- ZnCu2GeTe4 (I-42m, #121): r2SCAN+rVV10 unit-cell volume 428.2 Å³, number of atoms in the cell 16
- Tl3I2Br (P-6m2, #187): MACE-MPA-0 (machine-learned potential) volume of the unit cell 260.5 Å³, number of atoms in the cell 6